With r²SCAN+U, we obtain for Cs<sub>2</sub>MnF<sub>6</sub> in Fm-3m a cesium electric field gradient (V<sub>zz</sub>) of 0.00 ×10²¹ V/m², a manganese electric field gradient (V<sub>zz</sub>) of 0.00 ×10²¹ V/m², a fluorine electric field gradient (V<sub>zz</sub>) of 12.9 ×10²¹ V/m² and an EFG asymmetry parameter η at the F site of 0.00. With r²SCAN+rVV10, we obtain for Fr2NaAmBr6 in Fm-3m a francium electric field gradient (V<sub>zz</sub>) of -0.60 ×10²¹ V/m², an EFG asymmetry parameter η at the Fr site of 0.00, a sodium electric field gradient (V<sub>zz</sub>) of -0.015 ×10²¹ V/m², an EFG asymmetry parameter η at the Na site of 0.00, a magnitude of the Na quadrupole coupling constant of 0.037 MHz and a highest pure quadrupole resonance frequency of sodium of 0.019 MHz. Calculations on NbV4Ga in Cmmm with r2SCAN yield a niobium electric field gradient (V<sub>zz</sub>) of -10.8 ×10²¹ V/m², an EFG asymmetry parameter η at the Nb site of 0.57, a magnitude of the Nb quadrupole coupling constant of 83.9 MHz, a highest pure quadrupole resonance frequency of niobium of 13.6 MHz, a gallium electric field gradient (V<sub>zz</sub>) of 1.21 ×10²¹ V/m² and an EFG asymmetry parameter η at the Ga site of 0.55. Calculations on Pb<sub>2</sub>TiVO<sub>6</sub> in I4mm with r²SCAN+U yield a lead electric field gradient (V<sub>zz</sub>) of -16.1 ×10²¹ V/m², an EFG asymmetry parameter η at the Pb site of 0.36, a titanium electric field gradient (V<sub>zz</sub>) of 1.58 ×10²¹ V/m², an EFG asymmetry parameter η at the Ti site of 0.00, a magnitude of the Ti quadrupole coupling constant of 9.43 MHz and a highest pure quadrupole resonance frequency of titanium of 2.02 MHz. With r2SCAN, we obtain for Cu<sub>2</sub>AgZn<sub>2</sub> in C2/m a copper electric field gradient (V<sub>zz</sub>) of -0.92 ×10²¹ V/m², an EFG asymmetry parameter η at the Cu site of 0.35, a magnitude of the Cu quadrupole coupling constant of 4.90 MHz, a highest pure quadrupole resonance frequency of copper of 2.50 MHz, a silver electric field gradient (V<sub>zz</sub>) of -4.13 ×10²¹ V/m² and an EFG asymmetry parameter η at the Ag site of 0.76. With r2SCAN, we obtain for LaCuAlSi<sub>2</sub> in I-4m2 a lanthanum electric field gradient (V<sub>zz</sub>) of 5.23 ×10²¹ V/m², an EFG asymmetry parameter η at the La site of 0.00, a magnitude of the La quadrupole coupling constant of 26.1 MHz, a highest pure quadrupole resonance frequency of lanthanum of 5.59 MHz, a copper electric field gradient (V<sub>zz</sub>) of -1.98 ×10²¹ V/m² and an EFG asymmetry parameter η at the Cu site of 0.00. Calculations on Y<sub>4</sub>PdAl<sub>12</sub> in Im-3m with r2SCAN yield an yttrium electric field gradient (V<sub>zz</sub>) of 4.25 ×10²¹ V/m², an EFG asymmetry parameter η at the Y site of 0.00 and a palladium electric field gradient (V<sub>zz</sub>) of 0.00 ×10²¹ V/m². Calculations on Ba(N<sub>3</sub>)Cl in P2<sub>1</sub>/m with r2SCAN yield a barium electric field gradient (V<sub>zz</sub>) of -2.15 ×10²¹ V/m², an EFG asymmetry parameter η at the Ba site of 0.32, a magnitude of the Ba quadrupole coupling constant of 12.2 MHz, a highest pure quadrupole resonance frequency of barium of 6.23 MHz, a chlorine electric field gradient (V<sub>zz</sub>) of -0.99 ×10²¹ V/m² and an EFG asymmetry parameter η at the Cl site of 0.92. Calculations on PbIn<sub>2</sub>Br<sub>8</sub> in C2/c with r²SCAN+rVV10 yield a lead electric field gradient (V<sub>zz</sub>) of -8.59 ×10²¹ V/m², an EFG asymmetry parameter η at the Pb site of 0.13, an indium electric field gradient (V<sub>zz</sub>) of -8.00 ×10²¹ V/m², an EFG asymmetry parameter η at the In site of 0.72, a magnitude of the In quadrupole coupling constant of 149 MHz and a highest pure quadrupole resonance frequency of indium of 23.8 MHz. Calculations on SrAgIn in Pnma with r2SCAN yield a strontium electric field gradient (V<sub>zz</sub>) of 2.75 ×10²¹ V/m², an EFG asymmetry parameter η at the Sr site of 0.02, a magnitude of the Sr quadrupole coupling constant of 20.3 MHz, a highest pure quadrupole resonance frequency of strontium of 3.38 MHz, a silver electric field gradient (V<sub>zz</sub>) of 9.57 ×10²¹ V/m² and an EFG asymmetry parameter η at the Ag site of 0.13. With r²SCAN+rVV10, we obtain for RbLiPaS<sub>3</sub> in Cmcm a rubidium electric field gradient (V<sub>zz</sub>) of 2.02 ×10²¹ V/m², an EFG asymmetry parameter η at the Rb site of 0.08, a magnitude of the Rb quadrupole coupling constant of 6.53 MHz, a highest pure quadrupole resonance frequency of rubidium of 3.27 MHz, a lithium electric field gradient (V<sub>zz</sub>) of -0.053 ×10²¹ V/m² and an EFG asymmetry parameter η at the Li site of 0.94. With r2SCAN, we obtain for Cu2HgSiSeS3 in Cm a copper electric field gradient (V<sub>zz</sub>) of 1.62 ×10²¹ V/m², an EFG asymmetry parameter η at the Cu site of 0.27, a magnitude of the Cu quadrupole coupling constant of 8.59 MHz, a highest pure quadrupole resonance frequency of copper of 4.35 MHz and a silicon electric field gradient (V<sub>zz</sub>) of 0.62 ×10²¹ V/m². With r²SCAN+rVV10, we obtain for Eu2SeBr2 in P-3m1 a bromine electric field gradient (V<sub>zz</sub>) of -1.22 ×10²¹ V/m², an EFG asymmetry parameter η at the Br site of 0.00, a magnitude of the Br quadrupole coupling constant of 9.09 MHz and a highest pure quadrupole resonance frequency of bromine of 4.54 MHz. With r2SCAN, we obtain for Ti<sub>2</sub>Ni<sub>9</sub>Sb in P4/mmm a titanium electric field gradient (V<sub>zz</sub>) of 0.06 ×10²¹ V/m², an EFG asymmetry parameter η at the Ti site of 0.00, a magnitude of the Ti quadrupole coupling constant of 0.356 MHz, a highest pure quadrupole resonance frequency of titanium of 0.076 MHz, an antimony electric field gradient (V<sub>zz</sub>) of 4.67 ×10²¹ V/m² and an EFG asymmetry parameter η at the Sb site of 0.00. Calculations on BaYAuTeSe2 in Cmcm with r²SCAN+rVV10 yield a tellurium electric field gradient (V<sub>zz</sub>) of -19.2 ×10²¹ V/m², an EFG asymmetry parameter η at the Te site of 0.02, a selenium electric field gradient (V<sub>zz</sub>) of 18.7 ×10²¹ V/m² and an EFG asymmetry parameter η at the Se site of 0.19. Calculations on Rh<sub>2</sub>Ir<sub>3</sub>S<sub>8</sub> in C2/m with r2SCAN yield a rhodium electric field gradient (V<sub>zz</sub>) of 5.89 ×10²¹ V/m² and an EFG asymmetry parameter η at the Rh site of 0.27.